First-principles data

Calculations on PbSe [Cmcm] with rev-vdW-DF2 yield a unit cell volume of 230.2 Å³ and a number of formula units Z of 4.